Simulation summary

Compound, Space group, System, Theory, Remark, Result
CrFeRuSi, F-43m, -, r²SCAN, -, me* 3.80 m0
Mg2Ag2Ga3, C2/m, -, r²SCAN, "metallic, and in good metals electrons carry most of the heat", B/G 3.50; longitudinal acoustic velocity 4.00 km/s; transverse speed of sound 1.82 km/s; average elastic wave velocity vm 2.05 km/s; θ_Debye 231 K; minimum lattice thermal conductivity 0.61 W/m-K
film of Pm-3m YPd3(100) on I41/amd ZrSiO4(110), -, -, r2SCAN+rVV10, this method failed a lab check: work of separation, work of separation 1.24 J/m^2
Sc2PtAl4Sn2, I4/mmm, -, OFR2, doubtful: it includes the strain energy of another functional's geometry, E_f -0.63 eV/atom
Y2MgTe3, R-3c, -, r2SCAN+rVV10, -, imaginary part of the interband dielectric function at 0.5 eV 13; imaginary part of the interband dielectric function at 0.75 eV 11; imaginary part of the interband dielectric function at 1 eV 12; imaginary part of the interband dielectric function at 1.25 eV 10; imaginary part of the interband dielectric function at 1.5 eV 8.4; imaginary part of the interband dielectric function at 2 eV 3.6
Mn3Ru13, Amm2, -, r²SCAN, -, magnetic moment per atom 0.10 Bohr magnetons per atom
Ba2SiP2, P21/c, -, r2SCAN+rVV10, -, "hole eff. mass (3° from bc-plane normal) 0.58 m0; hole effective mass mh* at 3° from [001] 0.79 m0; b-axis hole mass mh,b 1.1 m0"
Ga5Al4, I4/mmm, -, r²SCAN, -, E_f 0.10 eV/atom
BaSrMg2F8, I-4, electrons, r2SCAN + SOC, -, (S²σ/τ)_max at T = 300 K 3.1 ×10¹⁰ W/(m K² s); (S²σ/τ)_max at T = 600 K 8.5 ×10¹⁰ W/(m K² s); (S²σ/τ)_max at T = 900 K 15 ×10¹⁰ W/(m K² s)
Ba2ZnBiP, P21/m, -, HSE06 + SOC, -, "intrinsic S(600 K) along the σ_max axis 406 uV/K; intrinsic S(900 K) along the σ_max axis 265 uV/K; thermopower S at 600 K (undoped, direction of second-highest electrical conductivity) -129 uV/K; thermopower S at 900 K (undoped, direction of second-highest electrical conductivity) -77 uV/K; thermopower S at 900 K (undoped, direction of third-highest electrical conductivity) -87 uV/K"
SrPb2SnO, P4/mmm, on the lattice of Ba2SrSnO, LDA, -, lowest Γ-point phonon frequency excluding acoustic modes (imaginary reported as negative) -112.1 cm⁻¹
Bi3Sb2Te2, C2/m, -, r2SCAN+rVV10, -, E_f -0.04 eV/atom